DFT results

Ca2Au4Al5 (space group Fmmm) / r²SCAN / shortest Au–Al bond length 2.56 Å / shortest Ca–Au bond length 3.14 Å
ZrV5N6 (space group P-3m1) / r²SCAN / D(E) averaged from about 0.4 eV below to about 0.4 eV above E_F 0.767 states/eV per atom